Calculated properties

SrAl2O(BO3)2 (space group P-6) was studied in r²SCAN, where its magnetic moment per formula unit equals 0.00 μB. Within rVV10, orthorhombic Mo2S8SnZr (space group Amm2) is found to have a magnetic moment per formula unit of 0.49 μB.